Calculated properties

r2SCAN run on rhombohedral La2TaIr3 (R-3m, no. 166) finished: unit cell volume (hexagonal axes, 18 atoms) = 362.5 Å³